DFT results

Al in place of Si at the interface of TiSi(101) on Si(001), 0.84×10¹⁴ per cm² / DFT (r2SCAN) (remark: an idealized interface; this method failed its lab check) / segregation energy (from the interior of Si) -1.23 eV / segregation energy (from the interior of TiSi) -1.01 eV / shift of the electron barrier (doped less clean) 0.05 eV